DFT results

PBEsol+DMFT gives Sr₂Ni₃P₄ (space group No. 115) a Sommerfeld coefficient of 13.158 mJ/(mol K²).